Simulation summary

[PET-OMAD-S (machine-learned potential)] TaTi5 (space group #189): unit cell volume = 101.4 Å³, number of formula units Z = 1
[rMS-RPBEl] ZrReSe4 (space group #65): unit cell volume = 288.4 Å³, number of formula units Z = 2
[r²SCAN+rVV10] EuNa4Si2Po6 (space group #5): unit cell volume = 859.3 Å³, number of atoms in the cell = 26, volume per atom = 33.05 Å³
[PET-OMAD-S (machine-learned potential)] Cd3PSb (space group #67): unit cell volume (Z = 4) = 514.6 Å³
[DFT-r2SCAN] GaNiV (space group #99): unit cell volume = 75.96 Å³, number of formula units Z = 2
[DFT-r2SCAN] Fe4TiSi3 (space group #123): unit cell volume = 85.52 Å³, number of atoms in the cell = 8
[r²SCAN+D3(BJ)] Ba3Sc2S6 (space group I4/mmm): unit cell volume (Z = 2) = 601.1 Å³, volume per atom = 27.32 Å³
[PET-OMAD-S (machine-learned potential)] Sn2Pb2TeS2Se (space group #8): unit cell volume = 434.5 Å³, number of formula units Z = 2
[DFT-r2SCAN] ZrZnPbAl (space group Pmmm): unit cell volume (Z = 1) = 78.33 Å³
[DFT-PBE] Ta3Ni3Ge2Si (space group P-6): unit cell volume = 127.8 Å³, number of atoms in the cell = 9
[DFT (LDA)] AlInBAs3 (space group #31): unit cell volume (12 atoms) = 243.9 Å³
[DFT-r2SCAN] GaV (space group #123): unit cell volume = 28.72 Å³, number of formula units Z = 1
[HSEsol] AlTlSiTe4 (space group #23): unit cell volume (14 atoms) = 462.7 Å³
[WC] GeTi2SiSb2 (space group P-4m2): unit cell volume = 110.0 Å³, number of formula units Z = 1
[r²SCAN+rVV10] ordered Cs0.5Rb0.5Cl (space group #123): unit cell volume (8 atoms) = 253.9 Å³
[DFT-PBE] ordered InP0.5As0.5 (space group #198): unit cell volume (16 atoms) = 406.0 Å³